Simulation summary

| crystal | symmetry | method | volume of the conventional unit cell (hexagonal axes) [Å³] | number of formula units Z |
|---|---|---|---|---|
| Zr2GeSiO8 | R3m | rigid-ion Morse (force field) | 917.1 | 3 |